Formula & Symmetry & Method & States at Fermi level with spin-orbit coupling [per eV per atom] \\
\hline
UIrPt$_4$ & F$\bar{4}$3m & r2SCAN & 1.01 \\
Mg$_2$Au$_5$Zn & Pbam & r2SCAN & 0.26 \\
Au$_2$SbTe & R3m & r2SCAN & 0.38 \\
Sc$_2$Ir$_3$Ga & P6$_3$/mmc & r2SCAN & 0.49 \\
MgRhPdSn & F$\bar{4}$3m & r2SCAN & 0.55 \\
Sc$_4$BiP$_3$ & P6$_3$/mmc & r2SCAN & 0.29 \\
La$_2$ScPd$_4$Sb$_3$ & P$\bar{4}$m2 & r2SCAN & 0.45 \\
Tm$_2$Pt & Pnma & r2SCAN & 0.84 \\